DFT results

1. BaGe7N10 in Pc: a photodiode's simulation (drift-diffusion, with HSE06's gap and AMSET on r2SCAN's bands) bandwidth-efficiency product (BEP) 0.00 GHz, quantum efficiency at a wavelength of 355 nm 0.00 %